DFT results

crystal	space group	system	lab value	functional	remark	εs
LaB3N4	P-62c	-	-	r²SCAN	-	13.6
La2Si6O15	P63/m	-	-	r²SCAN	-	7.8
ZnAl4HfN6	Cm	-	-	PBEsol	-	10.3
LuNbN2	P63/mmc	-	-	r²SCAN	-	27.8
Rb2Ga12Se13	P-6	-	-	r2SCAN+rVV10	-	7.5
sulvanite-type copper tantalum telluride	-	-	-	r2SCAN+rVV10	-	9.2
α-vanadium pentoxide	-	pressure: 0.5 GPa	V2O5 (Pmmn) at ambient pressure: static permittivity 13.84	r2SCAN+D3(BJ)-ATM	-	17.8
K2MoO3F2	Pna21	-	-	r²SCAN	-	9.1
K2Nb2Si3O12	P213	-	-	PBEsol	-	17.7
YLuO3	P3m1	+3% biaxial strain in the (0001) plane	-	PBE	-	25.9
Mg4SnSiO8	F-43m	-	-	PBEsol	-	9.8
MgSnP2	P-4m2	-	-	r²SCAN	-	11.0
SrP2O6	P21/c	-	-	r2SCAN+rVV10	-	6.8
Tl3NbSe4	I-43m	-	-	PBEsol	-	21.0
Li3TlCl6	P-31c	-	-	r2SCAN+rVV10	-	13.8
Mg4TiSiO8	P3m1	-	-	PBEsol	-	8.7
Tl2Te2Se	Pnma	-	-	r²SCAN	-	37.4
ordered In0.25Ga0.75P	R3m	-	-	PBEsol	doubtful	13.4
YLu3O6	Cm	-	-	r²SCAN	-	19.8
HfGeO4	P21/c	-	-	PBE	-	27.9
pyrochlore indium germanate	-	-	-	PBEsol	-	20.0
titanium dioxide (anatase)	-	pressure: 8 GPa	TiO2 (anatase, I41/amd) at ambient pressure: static permittivity 31	PBE	-	47.2
cubic SrF2	Fm-3m	-	static permittivity 6.5 (300 K, at 500 Hz-100 GHz)	HSE06	-	7.2
KZnLaH6	P3m1	under +4.5% shear between [0001] and [1-100]	-	r2SCAN+D3(BJ)-ATM	-	31.2
Cs2LaI3Br2	Cmcm	-	-	r²SCAN	-	8.1
Y2Ti3MoO12	P-1	-	-	r²SCAN	-	54.0
TiSi2O6	C2	-1% biaxial strain in the (100) plane	-	PBEsol	-	5.6
PI3	R-3	-	PI3 (P63): static permittivity 3.66 (293 K)	r2SCAN+rVV10	-	6.7
Li2PdO2	Immm	+1% (100) biaxial strain	-	PBE	-	12.1
ordered Mg0.2Zn0.8O	C2/m	-1% (001) biaxial strain	-	PBEsol	-	21.7
KScSe2	R-3m	-	-	PBEsol	-	15.1
Ba2ZnUO6	Fm-3m	-	-	r²SCAN	-	21.5